DFT results

crystal; symmetry; case; functional; remark; result
C24H30S2Se4; P-1; -; DFT-HSE06; -; "computed minimum vertical gap between the valence and conduction bands 1.83 eV; computed electronic band gap Eg with SOC included 1.69 eV"
Al2Cu2TeS3; C2; (11-1) surface plane, CuAlTeS-terminated, with Al beneath, from the bulk band edges; DFT-r2SCAN; -; surface ionization energy 5.38 eV
ZrBa6S8; Fm-3m; -; r2SCAN+rVV10; -; "density of states effective mass for electrons 1.6 m0; Nc at 300 K 4.9e+19 per cm³; energy separation between the two lowest conduction bands 0.00 eV; hole effective mass 1.4 m0; mdh* 5.2 m0; effective valence band density of states (300 K) 3e+20 per cm³"
La2O3-HfO2 glass (molar ratio 37:63); -; -; r2SCAN+rVV10; "a learned potential made the glass; this method failed its lab check; its conductivities tend to be low"; thermal conductivity at 600 K from Allen-Feldman theory 0.829 W/mK